Calculated properties

1. Cs3K3GaSb3 in P63/mmc: HSE06+D3 formation energy -0.51 eV/atom
2. MnAl in Pm-3m, +1.5% uniaxial strain along [111], other dimensions held: DFT-PBEsol net magnetic moment 0.94 μB/atom